Simulation summary

With PET-OMat-S (machine-learned potential), we obtain for Ba1 Ge1 Sn1 Sr1 (space group #38) a G$_H$ of 17.13 GPa, an E$_{Hill}$ of 43.26 GPa, a Poisson's ratio (Voigt–Reuss–Hill average) of 0.263, a polycrystalline longitudinal elastic wave velocity v$_l$ of 3.292 km/s, a v$_t$ (polycrystal) of 1.867 km/s and a Debye temperature from elastic constants of 188.7 K.